Ti₆CoTe₂ (P6̄2m, No. 189) by DFT (r2SCAN) -> abs. cross section per particle volume (small sphere in water, 400–700 nm) 12 μm²/μm³, abs. cross section per particle volume (small sphere in water, 700–1350 nm) 4.3 μm²/μm³
PtCd₂Ga (P6₃/mmc, No. 194) by DFT (r2SCAN) -> abs. cross section per particle volume (small sphere in water, 400–700 nm) 13 μm²/μm³, abs. cross section per particle volume (small sphere in water, 700–1350 nm) 4.5 μm²/μm³
BaIn₂Bi (Cmcm, No. 63) by r²SCAN+rVV10 -> abs. cross section per particle volume (small sphere in water, 400–700 nm) 16 μm²/μm³, abs. cross section per particle volume (small sphere in water, 700–1350 nm) 7.9 μm²/μm³
Sr₂Rh (Pnma, No. 62) by DFT (r2SCAN) -> abs. cross section per particle volume (small sphere in water, 400–700 nm) 21 μm²/μm³, abs. cross section per particle volume (small sphere in water, 700–1350 nm) 5.8 μm²/μm³
AgSbSe2 (R-3m) by DFT (r2SCAN) -> abs. cross section per particle volume (small sphere in water, 400–700 nm) 6.3 μm²/μm³, abs. cross section per particle volume (small sphere in water, 700–1350 nm) 0.87 μm²/μm³
Sc₄Ni₃Pt (R3̄m, No. 166) by DFT (r2SCAN) -> abs. cross section per particle volume (small sphere in water, 400–700 nm) 22 μm²/μm³, abs. cross section per particle volume (small sphere in water, 700–1350 nm) 8.6 μm²/μm³
NiPdSe₄ (P2/m, No. 10) by r²SCAN+rVV10 -> abs. cross section per particle volume (small sphere in water, 400–700 nm) 16 μm²/μm³, abs. cross section per particle volume (small sphere in water, 700–1350 nm) 4.2 μm²/μm³
HoNiSb₂ (P4/nmm, No. 129) by DFT (r2SCAN) -> abs. cross section per particle volume (small sphere in water, 400–700 nm) 18 μm²/μm³, abs. cross section per particle volume (small sphere in water, 700–1350 nm) 6.1 μm²/μm³